First-principles data

With r²SCAN+rVV10, we obtain for an orthorhombic GeS(001)/SiO2(001) [P41212] stack a minimum distance across the interface d_min of 1.86 Å and an interface dipole barrier of -2.05 eV.
With r²SCAN+rVV10, we obtain for an orthorhombic HfGe2(010)/cubic CdF2(110) stack a minimum distance across the interface d_min of 2.16 Å and an interface dipole barrier of 0.14 eV.
With r²SCAN+rVV10, we obtain for Fm-3m Co2MnGe(100) on Fm-3m MnSe(100) a minimum distance across the interface d_min of 2.53 Å and an interface dipole barrier of 0.952 eV.
With r²SCAN+rVV10, we obtain for Cm InGa3N4(010) [wurtzite (11-20)] on P-4m2 Ga2AsP(001) [zincblende (100)] a minimum distance across the interface d_min of 1.90 Å.
Calculations on a hexagonal TaS2(0001)/monoclinic La2SiO5(010) stack with r²SCAN+rVV10 yield a minimum distance across the interface d_min of 1.63 Å and an interface dipole barrier of 0.815 eV.
With r²SCAN+rVV10, we obtain for a trigonal Ag2F(10-10)/cubic Li3NbO4(100) stack a minimum distance across the interface d_min of 1.88 Å and an interface dipole barrier of 0.50 eV.
Calculations on a cubic Au(111)/hexagonal Si3N4(10-10) stack with r²SCAN+rVV10 yield a minimum distance across the interface d_min of 2.20 Å and an interface dipole barrier of -1.46 eV.
With r²SCAN+rVV10, we obtain for a cubic TiC(100)/cubic Sc2O3(100) stack a minimum distance across the interface d_min of 1.40 Å and an interface dipole barrier of 1.10 eV.